We ran GGA-PBEsol on ordered Mg0.25Cd0.75As2 (space group C222, #21) and found that its unit cell volume is 586.4 Å³ and its number of atoms in the cell is 24.